{"compound": "BaEuZnTe3 (barium europium zinc telluride)", "space_group": "No. 63", "method": "r2SCAN+U", "mean atomic spin moment of europium including its induced spin density [μ_B]": 6.96}